Simulation summary

When AlIn2As3 (I4/mmm) is calculated with r2SCAN, the volume of the conventional unit cell (Z = 2) is 257.8 Å³ and the volume per atom is 21.48 Å³.
We ran r2SCAN on Pd7Ge2Si2 (P3m1) and found that its volume of the conventional unit cell is 175.8 Å³, its number of formula units Z is 1 and its volume per atom is 15.98 Å³.
When AgCuPd3Sr (P6_3/mmc) is calculated with r2SCAN, the unit-cell volume is 224.1 Å³ and the number of formula units Z is 2.
When Cu2TeBr6 (R-3) is calculated with PET-OMat-S+D3(BJ) (machine-learned potential), the volume of the conventional unit cell (hexagonal axes, 27 atoms) is 742.2 Å³ and the volume per atom is 27.49 Å³.
We ran PBEsol on CuWTiHf (Imm2) and found that its unit cell volume is 127.3 Å³ and its number of atoms in the cell is 8.
When InB4Sb5 (Imm2) is calculated with LDA, the unit cell volume (Z = 2) is 399.2 Å³ and the volume per atom is 19.96 Å³.
We ran r²SCAN+rVV10 on C18H22CuN4O6 (P-1) and found that its cell volume (51 atoms) is 465.1 Å³ and its volume per atom is 9.120 Å³.
When BiInRb2 (Cmcm) is calculated with r²SCAN+SOC, the unit cell volume (16 atoms) is 676.7 Å³.
We ran r²SCAN-L on MoAl (P4/nmm) and found that its unit-cell volume is 60.94 Å³ and its number of atoms in the cell is 4.
When ordered InSe0.75S0.25 (R3m) is calculated with PBEsol+D3, the volume of the conventional unit cell (hexagonal axes, 24 atoms) is 672.8 Å³.
We ran rev-vdW-DF2 on PtSn2NbSe8 (P2/m) and found that its unit cell volume is 293.7 Å³ and its number of formula units Z is 1.
We ran PBEsol on TaW2 (P63/mmc) and found that its conventional cell volume is 204.7 Å³ and its number of atoms in the cell is 12.
We ran optPBE-vdW on Mg4Cd3S6Se (R3m) and found that its conventional cell volume (hexagonal axes) is 1049 Å³ and its number of formula units Z is 3.
We ran revTPSS on Heusler MnFe2Si and found that its volume of the unit cell is 168.8 Å³, its number of formula units Z is 4 and its volume per atom is 10.55 Å³.
We ran r²SCAN+rVV10 on AsTeCl (P3m1) and found that its unit-cell volume is 80.22 Å³ and its number of formula units Z is 1.
When ordered Ba0.75Sr0.25O (Pm-3m) is calculated with r2SCAN, the unit cell volume (8 atoms) is 162.9 Å³ and the volume per atom is 20.37 Å³.
We ran HSE06+D3 on Bi3SbSe2Te4 (Pm) and found that its conventional cell volume is 320.9 Å³ and its number of atoms in the cell is 10.
When MgCa3As2N6 (P1) is calculated with PET-OMat-S (machine-learned potential), the unit-cell volume is 176.3 Å³, the number of atoms in the cell is 12 and the volume per atom is 14.70 Å³.
We ran PBEsol on Ba2CdTeO6 (Fm-3m) and found that its unit cell volume (Z = 4) is 579.2 Å³.
When Ti3Ge (Cmcm) is calculated with PBEsol, the unit cell volume (Z = 4) is 247.6 Å³.
We ran MACE-MPA-0 (machine-learned potential) on In2GaAlO6 (Cm) and found that its cell volume V is 245.8 Å³ and its number of formula units Z is 2.
When Ge2SeS (Pmc2_1) is calculated with rVV10, the conventional cell volume is 189.0 Å³, the number of formula units Z is 2 and the volume per atom is 23.63 Å³.
We ran r²SCAN+U on PuBaCsCl6 (P-31c) and found that its cell volume V is 737.5 Å³ and its number of atoms in the cell is 18.
When Pb2CdS3 (P-3m1) is calculated with PBE, the volume of the unit cell (Z = 1) is 149.2 Å³.